First-principles data

Al4Ni2Sc3 (Cmcm), face: (0 1 0), rich: Al by r²SCAN -> minimum surface energy among (010) terminations at the Al-rich end of the chemical potential range 1.43 J m-2, work function Φ of the lowest-energy (010) surface termination at the Al-rich limit 3.49 eV